Calculated properties

AuCa5Rh2 [No. 140] / r2SCAN (remark: metallic, and in good metals electrons carry most of the heat) / bulk-to-shear modulus ratio 2.38 / P-wave velocity VP 3.64 km s⁻¹ / transverse elastic wave velocity vt 1.89 km s⁻¹ / average speed of sound 2.11 km s⁻¹ / Debye temperature θD 213 K / minimal lattice thermal conductivity (k_min) 0.47 W m⁻¹ K⁻¹
Ag2MnF8 [C2/m] / r²SCAN+U / bulk-to-shear modulus ratio 3.30 / P-wave velocity VP 3.72 km s⁻¹ / transverse elastic wave velocity vt 1.73 km s⁻¹ / average speed of sound 1.94 km s⁻¹ / Debye temperature θD 245 K / minimal lattice thermal conductivity (k_min) 0.72 W m⁻¹ K⁻¹
Ni2Zn3Zr2 [No. 12] / r2SCAN (remark: metallic, and in good metals electrons carry most of the heat) / bulk-to-shear modulus ratio 2.38 / P-wave velocity VP 5.24 km s⁻¹ / transverse elastic wave velocity vt 2.72 km s⁻¹ / average speed of sound 3.05 km s⁻¹ / Debye temperature θD 366 K / minimal lattice thermal conductivity (k_min) 0.97 W m⁻¹ K⁻¹
B2 OsSi / r2SCAN (remark: metallic, and in good metals electrons carry most of the heat) / bulk-to-shear modulus ratio 2.17 / P-wave velocity VP 6.00 km s⁻¹ / transverse elastic wave velocity vt 3.20 km s⁻¹ / average speed of sound 3.58 km s⁻¹ / Debye temperature θD 457 K / minimal lattice thermal conductivity (k_min) 1.3 W m⁻¹ K⁻¹
CaSb2Te4 [No. 166] / r²SCAN+rVV10 / bulk-to-shear modulus ratio 1.61 / P-wave velocity VP 3.21 km s⁻¹ / transverse elastic wave velocity vt 1.87 km s⁻¹ / average speed of sound 2.07 km s⁻¹ / Debye temperature θD 192 K / minimal lattice thermal conductivity (k_min) 0.38 W m⁻¹ K⁻¹
Ta5NbRu4 [C2/m] / r2SCAN (remark: metallic, and in good metals electrons carry most of the heat) / bulk-to-shear modulus ratio 2.78 / P-wave velocity VP 5.06 km s⁻¹ / transverse elastic wave velocity vt 2.50 km s⁻¹ / average speed of sound 2.80 km s⁻¹ / Debye temperature θD 331 K / minimal lattice thermal conductivity (k_min) 0.88 W m⁻¹ K⁻¹
CaMg2Sn3 [Cmmm] / r2SCAN (remark: metallic, and in good metals electrons carry most of the heat) / bulk-to-shear modulus ratio 2.54 / P-wave velocity VP 3.80 km s⁻¹ / transverse elastic wave velocity vt 1.93 km s⁻¹ / average speed of sound 2.17 km s⁻¹ / Debye temperature θD 221 K / minimal lattice thermal conductivity (k_min) 0.50 W m⁻¹ K⁻¹
Sr2MgRhO6 [I4/m] / r2SCAN / bulk-to-shear modulus ratio 2.61 / P-wave velocity VP 6.20 km s⁻¹ / transverse elastic wave velocity vt 3.12 km s⁻¹ / average speed of sound 3.50 km s⁻¹ / Debye temperature θD 454 K / minimal lattice thermal conductivity (k_min) 1.3 W m⁻¹ K⁻¹
S3Y2 [No. 12] / r²SCAN+rVV10 / bulk-to-shear modulus ratio 1.53 / P-wave velocity VP 5.31 km s⁻¹ / transverse elastic wave velocity vt 3.14 km s⁻¹ / average speed of sound 3.48 km s⁻¹ / Debye temperature θD 352 K / minimal lattice thermal conductivity (k_min) 0.74 W m⁻¹ K⁻¹
BaSrCuGe2Si [Fmmm] / r2SCAN (remark: metallic, and in good metals electrons carry most of the heat) / bulk-to-shear modulus ratio 1.31 / P-wave velocity VP 4.76 km s⁻¹ / transverse elastic wave velocity vt 2.93 km s⁻¹ / average speed of sound 3.23 km s⁻¹ / Debye temperature θD 330 K / minimal lattice thermal conductivity (k_min) 0.69 W m⁻¹ K⁻¹
CrLaO4Sr [No. 107] / r²SCAN+U / bulk-to-shear modulus ratio 1.75 / P-wave velocity VP 6.70 km s⁻¹ / transverse elastic wave velocity vt 3.82 km s⁻¹ / average speed of sound 4.24 km s⁻¹ / Debye temperature θD 533 K / minimal lattice thermal conductivity (k_min) 1.4 W m⁻¹ K⁻¹
Au2Ba3Ga4 [No. 12] / r2SCAN (remark: metallic, and in good metals electrons carry most of the heat) / bulk-to-shear modulus ratio 2.48 / P-wave velocity VP 3.17 km s⁻¹ / transverse elastic wave velocity vt 1.62 km s⁻¹ / average speed of sound 1.82 km s⁻¹ / Debye temperature θD 177 K / minimal lattice thermal conductivity (k_min) 0.38 W m⁻¹ K⁻¹
Au3PdSr4 [No. 25] / r2SCAN (remark: metallic, and in good metals electrons carry most of the heat) / bulk-to-shear modulus ratio 2.16 / P-wave velocity VP 3.04 km s⁻¹ / transverse elastic wave velocity vt 1.63 km s⁻¹ / average speed of sound 1.82 km s⁻¹ / Debye temperature θD 176 K / minimal lattice thermal conductivity (k_min) 0.37 W m⁻¹ K⁻¹
HfO6PtSr2 [No. 14] / r2SCAN / bulk-to-shear modulus ratio 2.15 / P-wave velocity VP 5.95 km s⁻¹ / transverse elastic wave velocity vt 3.19 km s⁻¹ / average speed of sound 3.56 km s⁻¹ / Debye temperature θD 451 K / minimal lattice thermal conductivity (k_min) 1.2 W m⁻¹ K⁻¹
SrNi2Cu4 [I4/mmm] / r2SCAN (remark: metallic, and in good metals electrons carry most of the heat) / bulk-to-shear modulus ratio 2.66 / P-wave velocity VP 4.68 km s⁻¹ / transverse elastic wave velocity vt 2.34 km s⁻¹ / average speed of sound 2.63 km s⁻¹ / Debye temperature θD 324 K / minimal lattice thermal conductivity (k_min) 0.90 W m⁻¹ K⁻¹
CuInTb [No. 189] / r2SCAN (remark: metallic, and in good metals electrons carry most of the heat) / bulk-to-shear modulus ratio 1.92 / P-wave velocity VP 3.99 km s⁻¹ / transverse elastic wave velocity vt 2.21 km s⁻¹ / average speed of sound 2.47 km s⁻¹ / Debye temperature θD 266 K / minimal lattice thermal conductivity (k_min) 0.62 W m⁻¹ K⁻¹
Ni2ZnZr [No. 225] / r2SCAN (remark: metallic, and in good metals electrons carry most of the heat) / bulk-to-shear modulus ratio 3.64 / P-wave velocity VP 5.16 km s⁻¹ / transverse elastic wave velocity vt 2.32 km s⁻¹ / average speed of sound 2.61 km s⁻¹ / Debye temperature θD 324 K / minimal lattice thermal conductivity (k_min) 0.95 W m⁻¹ K⁻¹
raspite-type O4PbW / r2SCAN / bulk-to-shear modulus ratio 2.02 / P-wave velocity VP 3.42 km s⁻¹ / transverse elastic wave velocity vt 1.87 km s⁻¹ / average speed of sound 2.08 km s⁻¹ / Debye temperature θD 251 K / minimal lattice thermal conductivity (k_min) 0.65 W m⁻¹ K⁻¹
Ni2PdB [Cmcm] / r2SCAN (remark: metallic, and in good metals electrons carry most of the heat) / bulk-to-shear modulus ratio 3.67 / P-wave velocity VP 5.71 km s⁻¹ / transverse elastic wave velocity vt 2.55 km s⁻¹ / average speed of sound 2.88 km s⁻¹ / Debye temperature θD 395 K / minimal lattice thermal conductivity (k_min) 1.3 W m⁻¹ K⁻¹
V6CrMn [Amm2] / r2SCAN (remark: metallic, and in good metals electrons carry most of the heat) / bulk-to-shear modulus ratio 1.73 / P-wave velocity VP 5.10 km s⁻¹ / transverse elastic wave velocity vt 2.91 km s⁻¹ / average speed of sound 3.24 km s⁻¹ / Debye temperature θD 410 K / minimal lattice thermal conductivity (k_min) 1.1 W m⁻¹ K⁻¹
AlCa2O5Ti [No. 9] / r²SCAN+U / bulk-to-shear modulus ratio 2.17 / P-wave velocity VP 7.81 km s⁻¹ / transverse elastic wave velocity vt 4.17 km s⁻¹ / average speed of sound 4.66 km s⁻¹ / Debye temperature θD 600 K / minimal lattice thermal conductivity (k_min) 1.7 W m⁻¹ K⁻¹
Ti2Ir2Au [P4/mbm] / r2SCAN (remark: metallic, and in good metals electrons carry most of the heat) / bulk-to-shear modulus ratio 3.00 / P-wave velocity VP 4.62 km s⁻¹ / transverse elastic wave velocity vt 2.22 km s⁻¹ / average speed of sound 2.49 km s⁻¹ / Debye temperature θD 295 K / minimal lattice thermal conductivity (k_min) 0.80 W m⁻¹ K⁻¹
Br3CsIn [No. 2] / r²SCAN+rVV10 / bulk-to-shear modulus ratio 2.48 / P-wave velocity VP 2.02 km s⁻¹ / transverse elastic wave velocity vt 1.03 km s⁻¹ / average speed of sound 1.16 km s⁻¹ / Debye temperature θD 100 K / minimal lattice thermal conductivity (k_min) 0.19 W m⁻¹ K⁻¹
Cr8HfNb3 [No. 156] / r2SCAN (remark: metallic, and in good metals electrons carry most of the heat) / bulk-to-shear modulus ratio 3.50 / P-wave velocity VP 5.85 km s⁻¹ / transverse elastic wave velocity vt 2.66 km s⁻¹ / average speed of sound 3.00 km s⁻¹ / Debye temperature θD 371 K / minimal lattice thermal conductivity (k_min) 1.1 W m⁻¹ K⁻¹
Cr3Ir5 [No. 38] / r2SCAN (remark: metallic, and in good metals electrons carry most of the heat) / bulk-to-shear modulus ratio 1.62 / P-wave velocity VP 5.30 km s⁻¹ / transverse elastic wave velocity vt 3.09 km s⁻¹ / average speed of sound 3.42 km s⁻¹ / Debye temperature θD 426 K / minimal lattice thermal conductivity (k_min) 1.1 W m⁻¹ K⁻¹
Mg5Ga6 [Cmmm] / r2SCAN (remark: metallic, and in good metals electrons carry most of the heat) / bulk-to-shear modulus ratio 2.12 / P-wave velocity VP 4.58 km s⁻¹ / transverse elastic wave velocity vt 2.46 km s⁻¹ / average speed of sound 2.75 km s⁻¹ / Debye temperature θD 303 K / minimal lattice thermal conductivity (k_min) 0.73 W m⁻¹ K⁻¹
BaSrSn3 [Cmcm] / r2SCAN (remark: metallic, and in good metals electrons carry most of the heat) / bulk-to-shear modulus ratio 2.18 / P-wave velocity VP 3.21 km s⁻¹ / transverse elastic wave velocity vt 1.71 km s⁻¹ / average speed of sound 1.91 km s⁻¹ / Debye temperature θD 172 K / minimal lattice thermal conductivity (k_min) 0.34 W m⁻¹ K⁻¹
MnPd3 [No. 194] / r2SCAN (remark: metallic, and in good metals electrons carry most of the heat) / bulk-to-shear modulus ratio 3.53 / P-wave velocity VP 4.62 km s⁻¹ / transverse elastic wave velocity vt 2.09 km s⁻¹ / average speed of sound 2.36 km s⁻¹ / Debye temperature θD 286 K / minimal lattice thermal conductivity (k_min) 0.81 W m⁻¹ K⁻¹
B2BiFeO6 [No. 148] / r²SCAN+U / bulk-to-shear modulus ratio 2.36 / P-wave velocity VP 6.53 km s⁻¹ / transverse elastic wave velocity vt 3.40 km s⁻¹ / average speed of sound 3.80 km s⁻¹ / Debye temperature θD 512 K / minimal lattice thermal conductivity (k_min) 1.5 W m⁻¹ K⁻¹
Al6BaSr2 [No. 191] / r2SCAN (remark: metallic, and in good metals electrons carry most of the heat) / bulk-to-shear modulus ratio 1.43 / P-wave velocity VP 5.19 km s⁻¹ / transverse elastic wave velocity vt 3.12 km s⁻¹ / average speed of sound 3.45 km s⁻¹ / Debye temperature θD 333 K / minimal lattice thermal conductivity (k_min) 0.67 W m⁻¹ K⁻¹
AgScSe2 [No. 160] / r2SCAN / bulk-to-shear modulus ratio 3.42 / P-wave velocity VP 4.01 km s⁻¹ / transverse elastic wave velocity vt 1.84 km s⁻¹ / average speed of sound 2.07 km s⁻¹ / Debye temperature θD 215 K / minimal lattice thermal conductivity (k_min) 0.52 W m⁻¹ K⁻¹
Ni3O14P4Pb [No. 14] / r²SCAN+U / bulk-to-shear modulus ratio 1.88 / P-wave velocity VP 6.15 km s⁻¹ / transverse elastic wave velocity vt 3.43 km s⁻¹ / average speed of sound 3.82 km s⁻¹ / Debye temperature θD 505 K / minimal lattice thermal conductivity (k_min) 1.4 W m⁻¹ K⁻¹